Computed values

At the r2SCAN+rVV10 level, K3NdTb2S6 [C2/m] shows an avg. Bader vol. (K) of 20.8 Å3, an avg. Bader vol. (Nd) of 19.0 Å3, an avg. Bader vol. (Tb) of 16.3 Å3 and an avg. Bader vol. (S) of 33.5 Å3.
At the hybrid DFT (HSE06) level, the Pt-Sn compound Pt7Sn3 [C2/m, no. 12] (remark: doubtful: it includes the strain energy of another functional's geometry) shows an E_form of -0.51 eV/atom.
According to DFT (r2SCAN), the tantalum ruthenium phosphide TaRu2P [Cmcm, no. 63] has an Im ε_inter at ħω = 3 eV of 25 and an Im ε_inter at ħω = 5 eV of 11.
At the r2SCAN+rVV10 level, the sodium yttrium neptunium telluride Na3Y3NpTe8 [R-3m, no. 166] shows a Te 5p orbital occupancy per atom of 4.7 and an occupied Te 5p band center relative to the valence band maximum of -1.66 eV.
At the DFT (r2SCAN) level, the Sr-Ca-Au-Sn compound SrCaAu4Sn2 [R-3m, no. 166] shows a R(450 nm) of 56 %, a R(550 nm) of 73 %, a R(633 nm) of 75 % and a R(650 nm) of 75 %.
According to r2SCAN+rVV10, Tl3MnSe4 [I-43m] has a volume per atom of 28.1 Å³ per atom.
At the hybrid DFT (HSE06) level, Ba2Cu5F14 [C2/c] shows a computed direct band gap of 4.45 eV.
According to hybrid DFT (HSE06), Hg2SeTe [Pmmn] has a computed band gap of 0.00 eV.
At the r2SCAN+rVV10 shifted to the HSE06 gap level, Ba8Sb5I [I-4, no. 82] shows a RI at 589 nm (polarization ⊥ c) of 4.30 and a refractive index along the c axis at 589 nm of 4.25.
At the r2SCAN+D3(BJ) level, a (100)-oriented TaAsO5 surface [P4/n, no. 85] (16.6 Å film) shows a computed Eg^dir of 3.204 eV.
According to DFT (r2SCAN), LaFe4Al8 [P1] has an E_form of -0.31 eV/atom.
At the r2SCAN+rVV10 and r2SCAN level, SeO2 [P212121, no. 19] shows a Raman shift of the strongest line of 891 1/cm, an area % of the strongest Raman peak of 33, a Raman scattering efficiency of the most intense mode of 1200 ×10⁻⁹ per cm per sr, a Raman scattering efficiency integrated over the whole spectrum of 3600 ×10⁻⁹ per cm per sr and a directionally averaged high-frequency permittivity of 4.03.
At the DFT (r2SCAN) level, the zinc indium tin oxide ZnIn2SnO6 [R3, no. 146] (at 300 K) shows a force from third-order IFCs as % of that from second-order IFCs at classical thermal displacements of 16, a 100 × τ_4ph⁻¹/τ_total⁻¹ for heat-carrying modes of 8 and a percent of lattice heat conduction due to interband phonon tunneling of 4.
According to r2SCAN+U, åkermanite-type Ba2CoGe2O7 has an energy above hull (E_hull) of 0.0 meV per atom and a calculated density of 5.00 g/cm3.
At the DFT (r2SCAN) level, the iridium gallium germanide IrGaGe2 [Cmcm, no. 63] shows an Im ε_inter at ħω = 0.5 eV of 20, an Im ε_inter at ħω = 0.75 eV of 22, an Im ε_inter at ħω = 1 eV of 16, an Im ε_inter at ħω = 1.25 eV of 18, an Im ε_inter at ħω = 1.5 eV of 23 and an Im ε_inter at ħω = 2 eV of 22.
According to r2SCAN+rVV10 with HSE06 band edges, a N vacancy (VN) in C4H6N8S2 [P21/c, no. 14] (site 4e at 0.07 0.72 0.49, in equilibrium with the phases into which the crystal would decompose) (remark: further charges may be stable) has a defect formation energy E^f for a mid-gap Fermi level of 0.79 eV.
At the r2SCAN+U level, the calcium nickel fluoride CaNi2F6 [P-31m, no. 162] shows a bulk modulus of 88 GPa.
According to r2SCAN+U, the sodium calcium plutonium fluoride NaCaPuF6 [P3, no. 143] has an energy above hull (E_hull) of 5 meV per atom and a calculated density of 5.98 g/cm3.
According to r2SCAN+SOC, SnS2O6F2 [P21/c] has a valence-band spin splitting Δv of 0.00 meV, a valence-band linear Rashba/Dresselhaus spin-splitting coefficient of 0.00 eV Å, a spin splitting of the conduction band of 0.00 meV and a linear spin-splitting coefficient of the conduction band of 0.00 eV Å.
At the DFT (PBEsol) level, V5PtC2 [Immm] shows an E_form of -0.49 eV/atom.
According to DFT (r2SCAN), the magnesium iridium boride MgIr3B [P-62m, no. 189] has an Im ε_inter at ħω = 0.5 eV of 63, an Im ε_inter at ħω = 0.75 eV of 46, an Im ε_inter at ħω = 1 eV of 44, an Im ε_inter at ħω = 1.25 eV of 37, an Im ε_inter at ħω = 1.5 eV of 29 and an Im ε_inter at ħω = 2 eV of 25.
At the r2SCAN+SOC level, the Mo-Fe-Pt compound MoFe2Pt8 [C2/m, no. 12] shows a net spin magnetization of 0.59 T.
According to r2SCAN+rVV10, 73.9Al2O3–26.1HfO2 glass (mol%) (remark: a learned potential made the glass) has a mass density (ρ) of 4.466 g/cm3, a Young's modulus E of 160.633 GPa, an average cation CN of 4.938, a mean nearest-neighbour bond distance of 1.873 Å and a formation energy per atom of -3.305 eV/atom.
According to r2SCAN+U, the potassium tungsten fluoride KWF5 [C2/c, no. 15] has a W–F nearest-neighbor distance of 1.93 Å and a K–F nearest-neighbor distance of 2.59 Å.